## MnPd₆Sb₂ (space group C2/m)
r2SCAN meta-GGA results
Sb 5p PDOS per atom integrated over occupied states: 3.4
occupied Sb 5p band center relative to the Fermi level: -4.59 eV

## C₁₈H₂₀N₄O₈ (space group P-1)
r²SCAN+rVV10 shifted to the HSE06 gap results
long-wavelength limit of the optical refractive index n∞: 1.75
optical permittivity ε_opt: 3.07
real part of the complex refractive index at 589 nm: 1.80
optical birefringence (λ → ∞): 0.384
birefringence Δn at 589 nm: 0.449
Abbe no.: 19

## In₂SiTe (space group I-42d), electrons as charge carriers
r²SCAN+SOC results
remark: The undoped crystal's own electrons and holes change the coefficient by 10 μV/K or more up to 10¹⁸ per cm³ at 900 K, and the second set's often at heavier doping and lower temperature too. Those values hang on the gap, and on giving electrons and holes the same relaxation time. r2SCAN usually makes a gap too narrow. HSE06 gives these bands a gap of 0.98 eV
S (900 K, doping 1e+18 cm⁻³): -425 μV K⁻¹
S (900 K, doping 1e+19 cm⁻³): -285 μV K⁻¹
S (900 K, doping 1e+20 cm⁻³): -198 μV K⁻¹

## HfSiO4 (space group I41/amd), Al on Si's site next to B on Si's site
r2SCAN meta-GGA results
remark: the host may rearrange around Al_Si–B_Si(+1); Al_Si–B_Si can rearrange into a lower defect
binding energy Eb for Al_Si× + B_Si• → (Al_Si–B_Si)• (positive if bound): 0.04 eV

## Nd2Te5 (space group Cmcm)
r²SCAN+rVV10 results
unscreened free-carrier plasma energy ħω_p: 5.53 eV
lowest bare plasma energy over all polarisations: 0.11 eV
lowest plasmon energy ħω_pl: 2.22 eV
spectral width of the transmission window above the plasmon: 0.00 eV
fraction of incident sunlight absorbed by an opaque specimen: 46 %

## BaMnGaF₇ (space group C2/c)
r²SCAN+U results
electron effective mass for density of states calculations: 0.40 mₑ
Nc at 300 K: 6.4e+18 cm^-3
ΔE to next CB (same spin): 0.55 eV
ΔE from CBM to opposite-spin CBM: 0.03 eV
hole DOS effective mass: 15 mₑ
Nv at 300 K: 1.4e+21 cm^-3

## BaVAs₂O₈ (space group C2/m)
r2SCAN meta-GGA results
computed bandgap: 0.62 eV

## NiMn₄O₈ (space group C2/m)
r²SCAN+U results
avg. Bader vol. (Ni): 9.4 Å^3
avg. Bader vol. (Mn): 7.7 Å^3
avg. Bader vol. (O): 13.2 Å^3

## WMoSe₂S₂ (space group P3m1)
r²SCAN+rVV10 results
formation energy: -0.81 eV atom⁻¹

## HfO2 (space group Pca21), Mg on Hf's site next to Mg on Hf's site
PBE0 results
remark: the host may rearrange around Mg_Hf–Mg_Hf(0); the host may rearrange around Mg_Hf(0)
binding energy Eb for Mg_Hf× + Mg_Hf× → (Mg_Hf–Mg_Hf)× (positive if bound): 1.49 eV

## InAl₃P₄ (space group P-43m)
r²SCANh results
volume per atom: 21.6 Å³/atom

## EuWO₄ (space group I4₁/a)
r²SCAN+U results
average spin moment per Eu atom including induced moments: 6.99 μ_B

## NiO₂ (space group P6₃mc)
r2SCAN meta-GGA results
non-SOC r2SCAN band gap: 1.31 eV

## Ta₅Mo₃N₈ (space group Amm2)
HSE06 hybrid DFT results
formation energy: -0.80 eV atom⁻¹

## CaLa₄Al₂ (space group R-3m)
r2SCAN meta-GGA results
Al NQCC (absolute value): 0.566 MHz
maximum aluminum nuclear quadrupole resonance (NQR) frequency: 0.170 MHz

## AuInI₄ (space group I-4)
r²SCAN+rVV10 results
electric field gradient (EFG) Vzz at indium nuclei: 1.30 ×10²¹ V/m²
asymmetry parameter η of the In EFG tensor: 0.00
In NQCC (absolute value): 24.3 MHz
maximum indium nuclear quadrupole resonance (NQR) frequency: 4.05 MHz
electric field gradient (EFG) Vzz at iodine nuclei: -48.7 ×10²¹ V/m²
asymmetry parameter η of the I EFG tensor: 0.96

## Bi₃O₂S₃ (space group I4/mmm)
HSE06+SOC results
intrinsic Seebeck coefficient at 300 K with DOS scattering: -630 μV K⁻¹
intrinsic Seebeck coefficient at 600 K with DOS scattering: -361 μV K⁻¹
intrinsic Seebeck coefficient at 900 K with DOS scattering: -254 μV K⁻¹

## MnGaF₅·2H₂O (space group Imma)
r²SCAN+U shifted to the HSE06 gap results
E_onset (direct absorption, α = 1/μm): 5.89 eV
computed absorption onset energy minus bandgap: 0.88 eV
E_onset (direct absorption, α = 10/μm): 8.67 eV
coefficient of direct absorption for 589 nm light: 0.00 per μm
photovoltaic efficiency limit of a 0.5 μm film from direct optical transitions: 0.0 %

## In₂S₂Te (space group Immm)
WC results
remark: without LO-TO splitting
highest optical phonon frequency at Γ: 285 1/cm

## Ca₁₂MgZn₅ (space group Immm)
r2SCAN meta-GGA results
volume per atom: 32.1 Å³/atom

## CaAl2C2 (space group P-3m1)
r²SCAN+SOC results
remark: The undoped crystal's own electrons and holes change the coefficient by 10 μV/K or more up to 10¹⁸ per cm³ at 900 K, and the second set's often at heavier doping and lower temperature too. Those values hang on the gap, and on giving electrons and holes the same relaxation time. r2SCAN usually makes a gap too narrow. HSE06 gives these bands a gap of 1.59 eV
600 K conductivity-to-relaxation-time ratio (undoped): 0.00028 ×10¹⁸ per Ω m s
900 K conductivity-to-relaxation-time ratio (undoped): 0.020 ×10¹⁸ per Ω m s

## Fe2Pd6Ag (space group C2/m), (100) surface, 8.1 Å film
DFT-LDA results
work function Φ: 4.80 eV

## CaAgGaF₆ (space group P-31c)
r2SCAN meta-GGA results
optical permittivity ε_opt: 2.27
refractive index n: 1.51
refractive index anisotropy (Δn): 0.037
reflectance in the transparent region below the gap: 0.041
αel: 9.21 Å³ per formula unit
highest polar longitudinal optical phonon frequency: 540 1/cm

## ZrRhIn (space group Pnma)
r2SCAN meta-GGA results
unscreened free-carrier plasma energy ħω_p: 3.07 eV
lowest bare plasma energy over all polarisations: 2.60 eV
lowest plasmon energy ħω_pl: 13.93 eV
fraction of incident sunlight absorbed by an opaque specimen: 43 %
T_lum (film thickness 10 nm): 22 %
width of the photon-energy range with hyperbolic dispersion: 0.00 eV